Calculated properties

r²SCAN run on layered perovskite Rb2MgF4 finished: wavenumber of the most intense infrared band = 284 cm⁻¹, maximum IR mode intensity = 406 km/mol, IR intensity summed over all modes = 1353 km/mol, max. polar LO freq. = 510 cm⁻¹
r²SCAN run on Na2BaCd2Sn2 (space group R-3m) finished: average Na Bader charge = 0.78 e, average Ba Bader charge = 1.29 e, average Cd Bader charge = -0.27 e, average Sn Bader charge = -1.16 e
r²SCAN run on Ca6BiO8 (space group Fm-3m) finished: net μ_spin (SOC) = 0.57 μB per formula unit
r²SCAN+U, at the ground state's structure run on LaGdO3 (space group Pnma) finished: estimated depth of the Ce³⁺ 5d level below the conduction band edge = 0.44 eV
r²SCAN run on Ba3Sr(C2O4)4 (space group P1) finished: elastic stiffness constant C11 = 83.9 GPa, elastic stiffness constant C12 = 40.0 GPa, elastic stiffness constant C13 = 26.3 GPa, elastic stiffness constant C22 = 49.0 GPa, elastic stiffness constant C23 = 27.6 GPa, elastic stiffness constant C33 = 89.6 GPa
r²SCAN run on Zr5GaSn3 (space group P6_3/mcm, hexagonal) finished: pressure coefficient of the highest-frequency mode = 3.0 cm-1/GPa, γi of the highest-frequency mode = 1.40, minimum mode Grüneisen parameter γ_min (ω ≥ 50 cm-1) = 0.6, volumetric elastic modulus = 114 GPa
r²SCAN run on LuSc2V3Ge3 (space group Immm) finished: net spin moment = 0.00 μ_B/atom
r²SCAN run on NbWIr2 (space group P4/mmm, tetragonal) finished: elastic stiffness constant C11 = 430 GPa, elastic stiffness constant C12 = 289 GPa, elastic stiffness constant C13 = 216 GPa, elastic stiffness constant C33 = 544 GPa, elastic stiffness constant C44 = 184 GPa, elastic stiffness constant C66 = 235 GPa
r²SCAN run on SrCu2GaAl (space group P4/nmm, tetragonal) finished: average volume per atom = 19.1 Å³ per atom
r²SCAN run on Ba2NiRhSn4 (space group Amm2, orthorhombic) finished: wavelength of the dip in R(λ) = 610 nm, dip reflectivity R_dip = 40 %
r²SCAN run on HfO2 (space group Pca21), F on O's site next to Zr on Hf's site (remark: some electrons of F_O–Zr_Hf(-3) may be the host's own) finished: (0/-3) CTL above the VBM = 4.55 eV
r²SCAN run on Tb(CH3ON)2(HCO2)3 (space group C2, monoclinic) finished: mean atoms-in-molecules (AIM) basin volume for N = 16.9 Å³, mean atoms-in-molecules (AIM) basin volume for H = 4.7 Å³, mean atoms-in-molecules (AIM) basin volume for Tb = 13.5 Å³, mean atoms-in-molecules (AIM) basin volume for C = 6.3 Å³, mean atoms-in-molecules (AIM) basin volume for O = 15.7 Å³
r²SCAN+U run on CeGd2TaO7 (space group Cmcm, orthorhombic) finished: energy above the convex hull = 0.0 meV/atom, ρ = 8.06 g/cm3
r²SCAN run on CaBi2ZrO6 (space group R3, rhombohedral) (remark: doubtful) finished: hole effective mass mh* harmonically averaged over directions = 3.254 m0
r²SCAN run on RbKF2 (space group R-3m, rhombohedral) finished: energy separation between the two highest valence bands = 0.00 eV
r²SCAN+rVV10 run on LaPdBi2 (space group I4/mmm, tetragonal) finished: absolute value of eQV_zz/h at the palladium nucleus = 49.2 MHz, Pd NQR frequency ν_NQR (highest line) = 14.8 MHz
Boltzmann equation in r²SCAN run on GaAl2P3 (space group Imm2, orthorhombic), temperature: 300 finished: mean κ_lat at room temperature obtained by solving the phonon Boltzmann equation with r2SCAN force constants = 45.62 W/(m·K), minimum over directions of the r2SCAN lattice thermal conductivity (LTC) at room temperature = 40.19 W/(m·K), r2SCAN anisotropy ratio (max/min) of the lattice thermal conductivity κL at room temperature = 1.36, mean fractional phonon linewidth ⟨Γ/ω⟩ at room temperature from r²SCAN = 0.4 %, ratio of coherence conductivity κc to total lattice thermal conductivity κL at room temperature (BTE with the r2SCAN functional) = 0.00 %
r²SCAN+U run on K5U2Cl12 (space group C2/m, monoclinic) finished: centre of gravity of the occupied Cl 3p states with respect to the Fermi energy = -3.52 eV
PBEsol+SOC run on La2Rh2Au (space group Cmmm, orthorhombic) finished: electron-phonon coupling parameter λep = 0.77, relative contribution of the three lowest phonon branches to λ = 28 %, superconducting transition temperature = 3.2 K, anisotropic superconducting transition temperature = 4.0 K, McMillan superconducting critical temperature = 3.4 K, critical temperature Tc estimated with the Allen–Dynes equation = 3.6 K
r²SCAN run on umangite (Cu3Se2), (1 0 1) facet finished: work function = 5.25 eV
r²SCAN+rVV10 run on La–Sr–Zr–Hf–O glass (16.3 at.% La, 14.3 at.% Sr, 6.9 at.% Zr, 3.3 at.% Hf and 59.2 at.% O) (remark: a learned potential made the glass) finished: mass density = 5.69 g/cm3
r²SCAN run on GdVB4 (space group Pbam) finished: elastic stiffness constant C44 = 220 GPa, elastic stiffness constant C55 = 217 GPa, elastic stiffness constant C66 = 217 GPa
r²SCAN run on BaPtSn2Si (space group I4mm, tetragonal) finished: imaginary dielectric function ε2 (interband only) at 0.5 eV = 47, imaginary dielectric function ε2 (interband only) at 0.75 eV = 41, imaginary dielectric function ε2 (interband only) at 1 eV = 33, imaginary dielectric function ε2 (interband only) at 1.25 eV = 22, imaginary dielectric function ε2 (interband only) at 1.5 eV = 15, imaginary dielectric function ε2 (interband only) at 2 eV = 21
r²SCAN+SOC run on TlInO3 (space group R-3, rhombohedral) finished: spin-orbit-induced spin splitting in the valence band = 0.00 meV, spin-splitting parameter α of the valence band = 0.00 eV Å, SOC-induced conduction-band spin splitting = 0.00 meV, conduction band spin splitting parameter αc = 0.00 eV Å
GW (G₀W₀@HSE06) run on ZnInAsSe (space group R3m, rhombohedral) finished: calculated electronic band gap = 1.26 eV
r²SCAN run on ZnSc2Se4 spinel finished: linear pressure coefficient of Eg = -26.7 meV/GPa, calculated derivative of the band gap with respect to ln V = 1.83 eV, calculated hydrostatic deformation potential of the lowest direct gap (dE/d ln V) = 1.83 eV, hydrostatic bulk modulus = 68.6 GPa
r²SCAN run on Ti7B3 (space group P6_3mc, hexagonal) finished: average volume per atom = 13.4 Å³ per atom
r²SCAN run on Zr6NbS8 (space group P-6m2, hexagonal) finished: average volume per atom = 18.6 Å³ per atom
r²SCAN+rVV10 run on RbHg2UCl6 (space group P-3m1, trigonal) finished: Rb 4p orbital occupancy per atom = 6.0, occupied Rb 4p band center relative to the valence band maximum = -9.65 eV, Hg 5d orbital occupancy per atom = 10, occupied Hg 5d band center relative to the valence band maximum = -4.02 eV, U 6d orbital occupancy per atom = 2.5, U 5f orbital occupancy per atom = 2.7
r²SCAN+rVV10 run on Rb2KH3 (space group Immm) finished: upper limit of the phonon spectrum = 789 cm⁻¹, maximum ωLO(Γ) = 789 cm⁻¹, average phonon frequency ⟨ω⟩ = 333 cm⁻¹, Debye temperature ΘD based on the mean phonon frequency ⟨ω⟩ = 639 K, largest phonon band gap = 302 cm⁻¹, zero-point vibrational energy = 61.9 meV/atom
the study of adsorption in HSE06 (starting from r²SCAN's structures) run on CeThCN (space group P4/mmm), (110) surface finished: energy of oxygen adsorption with the Heyd–Scuseria–Ernzerhof (HSE06) functional = -1.291 eV
r²SCAN run on La9Co2NiBi3 (space group P-3m1), +2.4% uniaxial strain along [1-100] finished: cell parameter a = 7.665 Å, unit-cell edge length c = 9.312 Å, ρ = 7.356 g/cm3, average nearest-neighbor distance ⟨dNN⟩ = 2.793 Å, shortest Co–X distance (X in the first shell) = 2.558 Å, distance from cobalt to the furthest atom in its first coordination sphere = 2.869 Å